C<sub>6</sub>H<sub>18</sub>SSi<sub>2</sub> in C2/c, monoclinic by HSE06+D3 => conventional cell volume 1078 Å³, number of formula units Z 4, volume per atom 9.982 Å³
C<sub>10</sub>H<sub>20</sub>O<sub>3</sub>S<sub>2</sub> in P-1, triclinic by r2SCAN+rVV10 => unit cell volume (70 atoms) 597.8 Å³